[r²SCAN + SOC] BaAl(BO₃)F₂ (barium aluminum borate difluoride) (P6̄2c), positive charge carriers (holes) (remark: The holes are so heavy that they may hop rather than move in bands, which the calculation assumes): absolute Seebeck coefficient S(T = 900 K) at doping level N = 1e+18 cm⁻³ = 870 uV/K, absolute Seebeck coefficient S(T = 900 K) at doping level N = 1e+19 cm⁻³ = 672 uV/K, absolute Seebeck coefficient S(T = 900 K) at doping level N = 1e+20 cm⁻³ = 473 uV/K, absolute Seebeck coefficient S(T = 900 K) at doping level N = 1e+21 cm⁻³ = 274 uV/K
[r2SCAN] Ga7AlAs8 (F-43m) (remark: signs depend on the cell's orientation): piezoelectric charge constant (d14) = 3.7 pC/N